First-principles data

Nb₂SiTe₄ (P2₁/c)
functional: r²SCAN+rVV10
bandgap pressure coefficient αP: -17.3 meV/GPa
theoretical bandgap volume deformation potential αV: 0.53 eV
theoretical volume deformation potential of the minimum direct band gap: -0.34 eV
bulk modulus −V(∂P/∂V): 30.5 GPa

SrLaTa2O3N3 (P1)
functional: r2SCAN meta-GGA
remark: signs depend on the cell's orientation
SHG coefficient d33: -56.0 pm/V
SHG coefficient d32: -14.6 pm/V
SHG coefficient d31: -13.0 pm/V
SHG coefficient d13: 9.24 pm/V
SHG coefficient d11: 6.31 pm/V
SHG coefficient d14: -5.64 pm/V